DFT results

r²SCAN+rVV10 predicts that cubic Ga2OSc6 (Fm-3m, no. 225) has a crystallographic density D_x of 4.25 g/cc, an energy relative to the most stable decomposition products of 48 meV per atom, a cohesive energy of 4.86 eV/atom and a N(E_F) of 0.74 per eV per atom.

r²SCAN gives rhombohedral CsORb (R-3m, no. 166) a crystallographic density D_x of 4.11 g/cc, an energy relative to the most stable decomposition products of 21 meV per atom and a cohesive energy of 2.49 eV/atom.

r²SCAN predicts that RaAg2Au4 (Pnma) has a crystallographic density D_x of 13.17 g/cc, an energy relative to the most stable decomposition products of 63 meV per atom, a cohesive energy of 3.29 eV/atom and a N(E_F) of 0.25 per eV per atom.

HSEsol gives cubic Bi2Br6La7 (Fm-3m, no. 225) a crystallographic density D_x of 6.55 g/cc and an energy relative to the most stable decomposition products of 154 meV per atom.

r²SCAN gives tetragonal Co5Fe4 (I4/mmm, no. 139) a crystallographic density D_x of 8.41 g/cc, an energy relative to the most stable decomposition products of 51 meV per atom, a cohesive energy of 4.84 eV/atom and a N(E_F) of 0.60 per eV per atom.

r²SCAN predicts that tetragonal AlGa5Ni4V2 (I4/mmm, no. 139) has a crystallographic density D_x of 7.890 g/cc, a mean nearest-neighbour distance of 2.524 Å, a cell length a of 3.854 Å, a c-axis length of 20.19 Å, a mean separation ⟨d⟩ between aluminum and its 13 closest neighbors of 2.608 Å and a mean separation ⟨d⟩ between gallium and its 13 closest neighbors of 2.667 Å.

r²SCAN gives amorphous Co57Fe28B15 (remark: a learned potential made the glass) a dens. of 8.127 g/cc, a mean coordination of 12.335, a bond length (mean) of 2.454 Å and a ΔE_f of 0.025 eV/atom.

r²SCAN gives tetragonal Al2TiV (I4/mmm, no. 139) a crystallographic density D_x of 4.15 g/cc, an energy relative to the most stable decomposition products of 23 meV per atom, a cohesive energy of 4.51 eV/atom and a N(E_F) of 0.45 per eV per atom.